Calculated properties

| compound | space group | system | functional | volume [Å³ per atom] |
|---|---|---|---|---|
| Y$_8$Si | C2/m | - | r²SCAN | 31 |
| NaSm$_3$Ti$_2$Sb$_2$O$_{14}$ | C2/m | - | r²SCAN | 12 |
| CsIn$_5$Te$_8$ | C2/m | - | r2SCAN+rVV10 | 35 |
| KScSe4 | P4/nbm | - | r2SCAN+rVV10 | 25 |
| HfSn2Se6 | R-3 | - | r2SCAN+D3(BJ) | 26 |
| In$_3$GaP$_3$Sb | R3m | uniaxial strain ε = -3% along [1$\bar{1}$00] | PBE0 | 26 |
| CsKCAs$_2$ | C2/m | SL with (m, n) = (4, 4) | r²SCAN | 37 |
| Ca$_2$NiAuIn$_4$ | Amm2 | - | HSE03 | 23 |
| K$_2$NaOCl | Amm2 | - | r2SCAN+rVV10 | 24 |
| Hf5Te4 | I4/m | +0.5% biaxial strain in the (001) plane | r²SCAN | 24 |
| Al6As4O15 | P-1 | - | r²SCAN | 13 |
| BaCu$_2$Al$_3$ | P6/mmm | - | r²SCAN | 19 |
| CuSc$_7$S$_5$ | Cmcm | - | r²SCAN | 18 |
| NbMo$_2$C$_2$N | Amm2 | - | optPBE-vdW | 11 |
| Cs$_2$Pb$_2$Po(CO$_3$)F$_2$ | P$\bar{6}$m2 | - | r²SCAN | 24 |
| La$_{12}$Pd$_{24}$Zn$_8$Ga | Pm$\bar{3}$m | - | r²SCAN | 20 |